DFT results

With r2SCAN+rVV10, we obtain for WF5 [C2/c] (+2.4% biaxial strain in the (001) plane) a minimum optical phonon frequency ω_min at the Γ point (imaginary modes negative) of 64.30 cm⁻¹.

Calculations on InGa2BSb4 [Pm, no. 6] (+3% biaxial strain in the (001) plane, other dimensions held) with MACE-MPA-0 (machine-learned potential) yield a minimum optical phonon frequency ω_min at the Γ point (imaginary modes negative) of 42.06 cm⁻¹.

With PET-OMAD-S (machine-learned potential), we obtain for Cu2SiSe3 [Cmc21] a minimum optical phonon frequency ω_min at the Γ point (imaginary modes negative) of 45.21 cm⁻¹.

Calculations on IrCu7 [Fm-3m, no. 225] with PET-OMat-S (machine-learned potential) yield a minimum optical phonon frequency ω_min at the Γ point (imaginary modes negative) of 91.89 cm⁻¹.